First-principles data

formula; space group; system; method; result
NiCoMo; Imm2; -; r2SCAN; g(EF) 0.69 per eV per atom
HfSe2S; P-1; -; r2SCAN; "mass density 6.60 g/cm^3; atomisation energy per atom 4.85 eV per atom"
RbTa3O6(TeO3)2; Pbcm; -; r²SCAN shifted to the HSE06 gap; "refractive index in the long-wavelength limit 2.05; electronic part of the relative permittivity (εel) 4.20; refractive index n (λ = 589 nm) 2.10; birefringence Δn at long wavelengths 0.099; birefringence at a wavelength of 589 nm 0.109; Vd 27"
LuZnAsO; R-3m; -; HSE06; volume per atom 16.9 Å³/atom
CdGdCsTe3; Cmcm; -; r²SCAN+rVV10; "hydrostatic pressure coefficient of the energy gap 4.1 meV/GPa; calculated ∂Eg/∂(ln V) -0.08 eV; calculated volume deformation potential of the minimum direct band gap -0.30 eV; volume dependence of the magnetic moment, ∂ln m/∂ln V 0.01; K 20.2 GPa"
Ti5LaSr4O15; C2/m; -; r²SCAN+U; "mean Bader charge on strontium atoms 1.63 e; mean Bader charge on lanthanum atoms 2.17 e; mean Bader charge on titanium atoms 2.32 e; mean Bader charge on oxygen atoms -1.35 e"
PdFrPo; C2/m; -; r²SCAN+rVV10; "dNN(Pd–Po) 2.70 angstrom; dNN(Fr–Pd) 3.48 angstrom"
YLa7O12; Pm; -; PBEsol; calculated Eg^dir 2.612 eV
Zr2NiPdAg2In2; P-4m2; -; r2SCAN; "unscreened plasma frequency 3.56 eV; vF,rms 4.86 ×10⁵ m/s; product of electrical resistivity ρ and carrier mean free path λ 19.4 ×10⁻¹⁶ Ω m²; minimum plasma frequency 3.44 eV; plasma frequency along the direction where it is highest 3.63 eV; resistivity × MFP along the best axis 18.7 ×10⁻¹⁶ Ω m²"
C12H6N18ORb2; C2/c; -; r²SCAN+rVV10 shifted to the HSE06 gap; "threshold energy for direct absorption of 1 per micrometer 4.68 eV; calculated E_onset − Eg 0.00 eV; threshold energy for direct absorption of 10 per micrometer 4.69 eV; absorption coefficient at 589 nm from direct transitions 0.00 per μm; theoretical maximum power conversion efficiency of a 0.5 μm thick solar cell from direct absorption 0.0 %"
wolframite-type TaInO4; -; interstitial H atom, at the allowed chemical potentials that minimize its formation energy; r²SCAN with HSE06 band edges; "defect formation energy of the +1 charge state for EF at the valence band edge -2.34 eV; defect formation energy of the 0 charge state for EF at the valence band edge 2.23 eV; defect formation energy of the -1 charge state for EF at the valence band edge 7.19 eV"
C6H6N4O2; P-1; +3% biaxial strain in the (001) plane, other dimensions held; HISS; "calculated Eg^dir 4.833 eV; hole effective mass (harmonic mean over directions) 5.317 mₑ"